DFT results

With r²SCAN+rVV10, we obtain for sulfur (P3221) an enthalpy of formation of 0.02 eV per atom. When S (monoclinic, P21/c) is measured, the formation enthalpy is 0.3 kJ/mol (298 K, calorimetry). With r²SCAN, we obtain for CsCl-type TlLi an elastic shear modulus of 17.6 GPa, a modulus of elasticity in tension of 44.7 GPa, a Poisson's coefficient ν of 0.27, a volumetric mass density of 8.57 g/cm^3, a modulus of hydrostatic compression of 32.2 GPa and a universal anisotropy of 1.4.